Q: What does HSEsol give for Rb2TiSe3 (space group No. 63)?
A: The net magnetic moment is 0.00 μB per formula unit.

Task: estimate the HSE result for KTlMg2F6 (space group No. 225).
Answer: net magnetic moment 0.00 μB per formula unit

Q: What does r²SCAN+rVV10 give for chalcopyrite copper gallium disulfide (space group No. 122)?
A: The net magnetic moment is 0.00 μB per formula unit.

Task: estimate the r²SCAN result for Zr2As (space group No. 140).
Answer: net magnetic moment 0.00 μB per formula unit

Q: What does r²SCAN+rVV10 give for potassium tetrachlorochromate(II) (K2CrCl4) (space group No. 64) (remark: the magnetic order is undecided)?
A: The net magnetic moment is 4.00 μB per formula unit.

Task: estimate the rev-vdW-DF2 result for VSn2S2Te2Se2 (space group C2/m) (remark: another spin order may be lower).
Answer: net magnetic moment 0.84 μB per formula unit

Task: estimate the GGA-PBE result for AgBi3S5 (space group C2/m).
Answer: net magnetic moment 0.00 μB per formula unit

Task: estimate the r²SCAN+rVV10 result for SnNb5S12 (space group No. 51).
Answer: net magnetic moment 0.00 μB per formula unit

Q: What does GGA-PBE give for CoPd (space group No. 166)?
A: The net magnetic moment is 2.15 μB per formula unit.

Task: estimate the rev-vdW-DF2 result for ZrS5 (space group Cmcm).
Answer: net magnetic moment 0.00 μB per formula unit

Task: estimate the r²SCAN result for 6H-Ba3YRu2O9.
Answer: net magnetic moment 0.00 μB per formula unit

Q: What does HSE give for scheelite potassium perrhenate?
A: The net magnetic moment is 0.00 μB per formula unit.

Task: estimate the r²SCAN result for Fe3GaN4 (space group No. 121).
Answer: net magnetic moment 0.00 μB per formula unit

Q: What does optB86b-vdW give for LiZr3Te6 (space group No. 162)?
A: The net magnetic moment is 0.00 μB per formula unit.

Q: What does r²SCAN+rVV10 give for Ti2Be (space group No. 129)?
A: The net magnetic moment is 0.00 μB per formula unit.

Q: What does rSCAN give for FePb2TaO6 (space group C2/m) (remark: other calculations of this phase find no net moment)?
A: The net magnetic moment is 5.00 μB per formula unit.

Task: estimate the HSE result for MoVPt2Se8 (space group No. 10) (remark: another spin order may be lower).
Answer: net magnetic moment 3.34 μB per formula unit

Q: What does GGA-PBE give for strontium digallide (SrGa2) (space group No. 191)?
A: The net magnetic moment is 0.00 μB per formula unit.

Task: estimate the GGA-PBEsol result for Fe9Co2Pt (space group No. 123) (remark: another spin order may be lower).
Answer: net magnetic moment 27.11 μB per formula unit

Q: What does HSE06+D3 give for Zr3Te4S2 (space group No. 156)?
A: The net magnetic moment is 0.00 μB per formula unit.

Task: estimate the GGA-PBE result for Li5Cu2Al (space group No. 166).
Answer: net magnetic moment 0.00 μB per formula unit

Q: What does r²SCAN+rVV10 give for Rb2PuBr4 (space group No. 12)?
A: The net magnetic moment is 6.00 μB per formula unit.

Q: What does r²SCAN give for HgFe2As4O14 (space group No. 2)?
A: The net magnetic moment is 0.00 μB per formula unit.

Task: estimate the r²SCAN result for Cu2GaSn (space group No. 225).
Answer: net magnetic moment 0.00 μB per formula unit

Task: estimate the r²SCAN result for Rb3TlF7 (space group No. 8).
Answer: net magnetic moment 1.00 μB per formula unit

Task: estimate the GGA-PBEsol result for Mg3Rh2Pt2Hg2H (space group I4/mmm).
Answer: net magnetic moment 0.00 μB per formula unit

Q: What does r²SCAN give for Zr4GaC2 (space group No. 63)?
A: The net magnetic moment is 0.00 μB per formula unit.

Q: What does RPBE give for Ti4O7 (space group P-1) (remark: in its own antiferromagnetic order)?
A: The net magnetic moment is 0.00 μB per formula unit.

Task: estimate the r²SCAN result for MgZr8Al2Pb3SnN4 (space group No. 31).
Answer: net magnetic moment 0.00 μB per formula unit

Task: estimate the PBE+U result for RbTl2CoO3 (space group No. 59).
Answer: net magnetic moment 0.00 μB per formula unit

Task: estimate the r²SCAN result for TiTa3B4 (space group No. 25).
Answer: net magnetic moment 0.00 μB per formula unit

Q: What does r²SCAN give for Mn3Si4 (space group I4/mmm)?
A: The net magnetic moment is 0.81 μB per formula unit.